- calcium cyanate (CaC2O2N2) (R3c, rhombohedral): r2SCAN isochoric heat capacity (50 K) 16.1 J/(mol K), isochoric heat capacity (100 K) 41.3 J/(mol K), isochoric heat capacity (200 K) 73.5 J/(mol K), isochoric heat capacity (298 K) 95.2 J/(mol K), isochoric heat capacity (600 K) 135.8 J/(mol K), isochoric heat capacity (1000 K) 156.8 J/(mol K)